Simulation summary

compound, space group, theory, remark, result
tetragonal double perovskite Sr₂CdWO₆, "I4/m, No. 87", r²SCAN+rVV10, -, unit cell volume 269.8 Å³; number of formula units Z 2
La₂BiAsO₄Te₂, "Amm2, No. 38", DFT (PBEsol), -, unit cell volume 394.5 Å³; number of atoms in the cell 20; volume per atom 19.73 Å³
Ta₄Mn₆NiAu intermetallic, "P3̄m1, No. 164", MACE-MPA-0 (machine-learned potential), -, unit cell volume 164.7 Å³; number of formula units Z 1
Ca2LaCu4Si4, Immm, r2SCAN meta-GGA, -, unit cell volume 408.3 Å³; number of formula units Z 2
calcium nickel silicide (CaNi₂Si₂), "I4/mmm, No. 139", r2SCAN meta-GGA, -, unit cell volume 151.3 Å³; number of formula units Z 2; volume per atom 15.13 Å³
VPd₃ intermetallic, "Fmmm, No. 69", DFT (PBE), -, unit cell volume 235.6 Å³; number of formula units Z 4
sodium lithium lutetium sulfide (Na₂LiLu₃S₆), "C2/m, No. 12", DFT (PBEsol), -, unit cell volume 489.6 Å³; number of atoms in the cell 24; volume per atom 20.40 Å³
CaCu4Sn2, I4/mcm, r2SCAN meta-GGA, -, unit cell volume 498.4 Å³; number of formula units Z 4
D022 VAl₃, -, DFT (PBE), -, unit cell volume (8 atoms) 118.0 Å³
molybdenum manganese boride (Mo₂MnB₂), "P4/mbm, No. 127", r2SCAN meta-GGA, -, unit cell volume (10 atoms) 106.6 Å³
sodium tantalum fluoride (NaTaF₆), "R3̄m, No. 166", PET-MAD-S 1.6 (machine-learned potential), -, "unit cell volume (hexagonal axes, 24 atoms) 379.6 Å³"
sodium gold selenide (NaAuSe), "P4/nmm, No. 129", rev-vdW-DF2, -, unit cell volume (Z = 2) 139.9 Å³
Mg₂Hg₂RhNi intermetallic, "C2, No. 5", r2SCAN meta-GGA, -, unit cell volume (12 atoms) 232.7 Å³; volume per atom 19.39 Å³
Co₂Pd₂GeSi, "P4mm, No. 99", DFT-LDA, doubtful, unit cell volume 78.49 Å³; number of formula units Z 1
GeSi5, P2/c, BEEF-vdW, -, unit cell volume (Z = 2) 250.6 Å³
Mg₃(PO₄)₂, "Cmce, No. 64", r2SCAN meta-GGA, -, unit cell volume 511.7 Å³; number of formula units Z 4; volume per atom 9.840 Å³
α-cristobalite-like CO₂, -, DFT (PBEsol), -, unit cell volume (Z = 4) 90.61 Å³
Ca₂Pd₃Al intermetallic, "R3̄m, No. 166", r2SCAN meta-GGA, -, unit cell volume (hexagonal axes) 341.3 Å³; number of formula units Z 3
PtAl7, Fm-3m, DFT (PBEsol), -, unit cell volume 492.4 Å³; number of atoms in the cell 32
CuCoPtNi intermetallic, "Pmmm, No. 47", PET-OMat-S (machine-learned potential), -, unit cell volume 49.69 Å³; number of atoms in the cell 4; volume per atom 12.42 Å³
CuSiAsS, "R3m, No. 160", vdW-DF2, -, unit cell volume (hexagonal axes) 259.2 Å³; number of atoms in the cell 12
rock-salt ScSb, -, LAK, -, unit cell volume (Z = 4) 211.3 Å³
SnGe5Pb2, Pmm2, MACE-MPA-0 (machine-learned potential), -, unit cell volume 232.0 Å³; number of formula units Z 1
HfBF, P-3m1, r²SCAN+rVV10, -, unit cell volume 69.48 Å³; number of atoms in the cell 6